r2SCAN + spin-orbit coupling run on TeSe₂ (R-3m) (remark: The undoped crystal's own electrons and holes change the coefficient by 10 μV/K or more up to 10¹⁹ per cm³ at 300 K, up to 10²⁰ at 600 K and up to 10²⁰ at 900 K, and the second set's often at heavier doping and lower temperature too. Those values, of which some even have their sign reversed, hang on the gap, and on giving electrons and holes the same relaxation time. r2SCAN usually makes a gap too narrow. HSE06 gives these bands a gap of 0.25 eV) finished: S_undoped(300 K) = -94 uV/K, S_undoped(600 K) = -16 uV/K, S_undoped(900 K) = -1 uV/K
r2SCAN + spin-orbit coupling run on CuInSeS (I212121) (remark: The undoped crystal's own electrons and holes change the coefficient by 10 μV/K or more up to 10¹⁸ per cm³ at 300 K, up to 10¹⁹ at 600 K and up to 10²⁰ at 900 K, and the second set's often at heavier doping and lower temperature too. Those values, of which some even have their sign reversed, hang on the gap, and on giving electrons and holes the same relaxation time. r2SCAN usually makes a gap too narrow. HSE06 gives these bands a gap of 0.97 eV) finished: intrinsic Saa(300 K) = -262 uV/K, intrinsic Saa(600 K) = -130 uV/K, intrinsic Saa(900 K) = -96 uV/K, thermoelectric power of the undoped crystal parallel to the b axis at room temperature = -263 uV/K, thermoelectric power of the undoped crystal parallel to the b axis at 600 K = -130 uV/K, thermoelectric power of the undoped crystal parallel to the b axis at 900 K = -95 uV/K
HSE06 + spin-orbit coupling run on MgSnTe₂ (R-3m) finished: intrinsic Saa(300 K) = -77 uV/K, intrinsic Saa(600 K) = -92 uV/K, intrinsic Saa(900 K) = -95 uV/K, intrinsic Seebeck coefficient along the c axis at room temperature = -67 uV/K, intrinsic Seebeck coefficient along the c axis at 600 K = -112 uV/K, intrinsic Seebeck coefficient along the c axis at 900 K = -137 uV/K
HSE06 + spin-orbit coupling run on double half-Heusler Ti₂Ni₂InSb finished: S_undoped(300 K) = -374 uV/K, S_undoped(600 K) = -203 uV/K, S_undoped(900 K) = -161 uV/K
r2SCAN + spin-orbit coupling run on BaCdPF (P4/nmm) finished: S_undoped(900 K) = -298 uV/K
r2SCAN + spin-orbit coupling run on C₁₀H₈AgN₃O₂ (P2/c) (remark: The undoped crystal's own electrons and holes change the coefficient by 10 μV/K or more up to 10¹⁹ per cm³ at 900 K, and the second set's often at heavier doping and lower temperature too. Those values hang on the gap, and on giving electrons and holes the same relaxation time. r2SCAN usually makes a gap too narrow. HSE06 gives these bands a gap of 2.16 eV) finished: intrinsic S(600 K) along the σ_max axis = 750 uV/K, intrinsic S(900 K) along the σ_max axis = 570 uV/K, Seebeck coefficient α without doping (second most conductive axis, T = 600 K) = -823 uV/K, 600 K undoped thermopower along the axis of third-highest σ = -943 uV/K, 900 K undoped thermopower along the axis of third-highest σ = -710 uV/K
HSE06 + spin-orbit coupling run on Li7Sn2 (Cmmm) finished: S_undoped(300 K) = -8 uV/K, S_undoped(600 K) = -11 uV/K, S_undoped(900 K) = -12 uV/K
HSE06 + spin-orbit coupling run on CaSn₄Te₅ (I4/mmm) finished: intrinsic Saa(300 K) = 152 uV/K, intrinsic Saa(600 K) = 125 uV/K, intrinsic Saa(900 K) = 106 uV/K, intrinsic Seebeck coefficient along the c axis at room temperature = 190 uV/K, intrinsic Seebeck coefficient along the c axis at 600 K = 70 uV/K, intrinsic Seebeck coefficient along the c axis at 900 K = 39 uV/K
r2SCAN + spin-orbit coupling run on Sb₂Te₂S (R-3m) (remark: The undoped crystal's own electrons and holes change the coefficient by 10 μV/K or more up to 10¹⁸ per cm³ at 300 K, up to 10¹⁹ at 600 K and up to 10¹⁹ at 900 K, and the second set's often at heavier doping and lower temperature too. Those values hang on the gap, and on giving electrons and holes the same relaxation time. r2SCAN usually makes a gap too narrow. HSE06 gives these bands a gap of 0.15 eV) finished: S_undoped(300 K) = -26 uV/K
HSE06 + spin-orbit coupling run on SrCaSn (Pnma) finished: S_undoped(300 K) = -348 uV/K, S_undoped(600 K) = -245 uV/K, S_undoped(900 K) = -213 uV/K
HSE06 + spin-orbit coupling run on HgS (mercury sulfide) (P6₃/m) finished: intrinsic Saa(600 K) = -515 uV/K, intrinsic Saa(900 K) = -385 uV/K, intrinsic Seebeck coefficient along the c axis at 600 K = -83 uV/K, intrinsic Seebeck coefficient along the c axis at 900 K = -64 uV/K
HSE06 + spin-orbit coupling run on half-Heusler lithium zinc arsenide (F-43m) finished: S_undoped(900 K) = -215 uV/K
HSE06 + spin-orbit coupling run on ZnSnP₂ (zinc tin phosphide) (P-4m2) finished: intrinsic Saa(600 K) = -500 uV/K, intrinsic Saa(900 K) = -314 uV/K, intrinsic Seebeck coefficient along the c axis at 600 K = -411 uV/K, intrinsic Seebeck coefficient along the c axis at 900 K = -199 uV/K
r2SCAN + spin-orbit coupling run on Pb₂O₃ (lead sesquioxide) (Cmcm) (remark: The undoped crystal's own electrons and holes change the coefficient by 10 μV/K or more up to 10¹⁸ per cm³ at 900 K, and the second set's often at heavier doping and lower temperature too. Those values hang on the gap, and on giving electrons and holes the same relaxation time. r2SCAN usually makes a gap too narrow. HSE06 gives these bands a gap of 1.86 eV) finished: intrinsic Saa(900 K) = -366 uV/K, thermoelectric power of the undoped crystal parallel to the b axis at 900 K = -618 uV/K
HSE06 + spin-orbit coupling run on NbP (I41md) finished: intrinsic Saa(300 K) = -20 uV/K, intrinsic Saa(600 K) = -11 uV/K, intrinsic Saa(900 K) = -8 uV/K, intrinsic Seebeck coefficient along the c axis at room temperature = -13 uV/K, intrinsic Seebeck coefficient along the c axis at 600 K = -8 uV/K, intrinsic Seebeck coefficient along the c axis at 900 K = -16 uV/K
r2SCAN + spin-orbit coupling run on AuTe₂I (Pmma) (remark: The undoped crystal's own electrons and holes change the coefficient by 10 μV/K or more up to 10²⁰ per cm³ at 300 K, up to 10²⁰ at 600 K and up to 10²⁰ at 900 K, and the second set's often at heavier doping and lower temperature too. Those values hang on the overlap, and on giving electrons and holes the same relaxation time. r2SCAN can close a real gap. HSE06 gives these bands no gap) finished: intrinsic Saa(300 K) = -45 uV/K, intrinsic Saa(600 K) = -66 uV/K, intrinsic Saa(900 K) = -49 uV/K, thermoelectric power of the undoped crystal parallel to the b axis at room temperature = 27 uV/K, thermoelectric power of the undoped crystal parallel to the b axis at 600 K = 46 uV/K, thermoelectric power of the undoped crystal parallel to the b axis at 900 K = 56 uV/K